{"compound": "orthorhombic TiNb₂Pt", "space_group": "Ama2", "method": "r²SCAN+SOC", "unit cell volume [Å³]": 268.4, "number of formula units Z": 4}
{"compound": "rhombohedral Ti₂Pt₂PbSi", "space_group": "R3m", "method": "PET-OMat-S (machine-learned potential)", "unit cell volume (hexagonal axes) [Å³]": 344.1, "number of atoms in the cell": 18}
{"compound": "orthorhombic W₂Co₂BAs", "space_group": "Pmn2₁", "method": "MACE-MPA-0 (machine-learned potential)", "unit cell volume (12 atoms) [Å³]": 140.3}
{"compound": "orthorhombic Pt₃AgCu₂Al₂", "space_group": "Pmmm", "method": "DFT-HSE06", "unit cell volume [Å³]": 113.0, "number of atoms in the cell": 8, "volume per atom [Å³]": 14.13}